Q: What does TM give for LaPdAs (P6_3/mmc, hexagonal)?
A: The electronic density of states near the Fermi level (within about 0.2 eV) is 0.525 states/eV per atom.

Task: estimate the r2SCAN with HSE06 band edges result for V_O in B-type yttrium oxide (Wyckoff 4i, at 0.03 0 0.66 in direct coordinates) (remark: further charges may be stable).
Answer: ZPL (h⁺ capture at q = +1) 3.69 eV, average phonon energy ⟨ħω⟩ for hole trapping at a defect of charge +1 44 meV and PL peak position for radiative hole capture by the +1 charge state 2.33 eV

Q: What does DFT (r2SCAN) give for amorphous Si0.53Ba0.31B0.16O0.84N0.51 (remark: a learned potential made the glass)?
A: The low-frequency dielectric constant is 9.810.

Task: estimate the r2SCAN+rVV10 result for Fm-3m NaCl(100) on P-421m BaTe3(001).
Answer: work of separation 0.145 J/m^2, closest atomic contact across the interface 3.25 Å and interface dipole Δ -0.0734 eV

Q: What does r2SCAN+rVV10 give for thallium antimonide (C2/m, monoclinic)?
A: The mean atoms-in-molecules (AIM) charge on Tl is 0.25 e and the mean atoms-in-molecules (AIM) charge on Sb is -0.25 e.

Task: estimate the r2SCAN+rVV10 result for C15H9ClO2 (P-1, triclinic).
Answer: electric field gradient (EFG) V_zz at chlorine nuclei 34.2 ×10²¹ V/m², Cl-site field-gradient asymmetry parameter 0.13, magnitude of the Cl quadrupole coupling constant 67.6 MHz and highest pure quadrupole resonance frequency of chlorine 33.9 MHz

Task: estimate the DFT (r2SCAN) result for Tm2O2Se (P-3m1).
Answer: G 75 GPa and Young's modulus (Y) 188 GPa

Q: What does DFT (r2SCAN) give for Pr3Cu4Sn4 (Immm, orthorhombic)?
A: The real dielectric function ε_1(633 nm) is 7.7 and the imaginary dielectric function ε_2(633 nm) is 18.

Q: What does r2SCAN+rVV10 give for AgCu2GaTe4 (I-42m)?
A: The dip position in the reflection spectrum is 630 nm and the minimum reflectance of the dip is 4 %.

Task: estimate the PET-OMat-S (machine-learned potential) result for Na4Ni5Pd (Cm, monoclinic).
Answer: cell volume per atom 17.9 Å³ per atom

Task: estimate the DFT (r2SCAN) result for Zr2TiNi4As4 (Pm, monoclinic).
Answer: ΔH_f -0.82 eV per atom

Task: estimate the DFT (r2SCAN) result for Pb3P4O13 (P-1, triclinic).
Answer: √⟨u²⟩ per Cartesian component for Pb at 298 K 0.111 Å, √⟨u²⟩ per Cartesian component for P at 298 K 0.091 Å and √⟨u²⟩ per Cartesian component for O at 298 K 0.120 Å

Task: estimate the r2SCAN+rVV10 with HSE06 band edges result for V_Te in Mg2Cd2TeSe3 (C2, monoclinic) (at the allowed chemical potentials that minimize its formation energy) (remark: further charges may be stable).
Answer: E_form at the VBM (q = +2) -0.48 eV, E_form at the VBM (q = +1) 1.04 eV and E_form at the VBM (q = 0) 1.83 eV

Q: What does r2SCAN+U give for MnAuO3 (P21/m) (at 600 K)?
A: The frequency at 50% cumulative lattice thermal conductivity is 64 cm⁻¹ and the frequency at 90% cumulative lattice thermal conductivity is 227 cm⁻¹.

Q: What does DFT (r2SCAN) give for La2NiPt3Sn4 (P-4m2, tetragonal)?
A: The width of the photon-energy range with hyperbolic dispersion is 0.00 eV and the average interband contribution to Im(ε) in the 800–2500 nm range is 28.

Task: estimate the DFT (r2SCAN) result for SmNi4Si (Cmmm, orthorhombic).
Answer: bulk elastic modulus 164 GPa

Q: What does hybrid DFT (HSE06) give for MgSi2 (R-3m, rhombohedral)?
A: The calculated energy band gap is 0.00 eV.

Task: estimate the OFR2 result for BaIrIn2 (Cmcm, orthorhombic) (at 3 GPa).
Answer: electronic density of states near the Fermi level (within about 0.2 eV) 0.454 states/eV per atom

Q: What does DFT (r2SCAN) give for BaAu4Sn (Cmcm)?
A: The ΔH_f is -0.43 eV per atom.

Q: What does DFT (r2SCAN) give for MgAg3Ga2 (Cmmm, orthorhombic)?
A: The G is 22.5 GPa, the Young's modulus (Y) is 61.9 GPa, the Poisson ratio is 0.37, the mass density is 7.85 g/cm³, the hydrostatic bulk modulus is 81.7 GPa and the universal anisotropy index A^U is 0.63.

Task: estimate the DFT (r2SCAN) result for YRu2RhC (P4/mmm).
Answer: Im ε_inter at ħω = 3 eV 19 and Im ε_inter at ħω = 5 eV 12

Q: What does DFT-PBEsol give for SrPb2SnTe4 (P4/mmm, tetragonal)?
A: The conduction-band effective mass is 0.13 m_e.

Q: What does DFT (r2SCAN) give for a (110)-oriented LiTi2Ir3 surface (P4/mmm, tetragonal)?
A: The surface energy σ is 2.23 J/m^2.

Task: estimate the DFT-PBEsol result for Nb5TaC3N3 (P3m1, trigonal).
Answer: electronic density of states near the Fermi level (within about 0.4 eV) 0.393 states/eV per atom, Voigt–Reuss–Hill shear modulus 167.9 GPa, Young's modulus (Voigt–Reuss–Hill average) 430.5 GPa, elastic modulus C11 591.5 GPa, elastic modulus C12 201.0 GPa and elastic modulus C13 184.4 GPa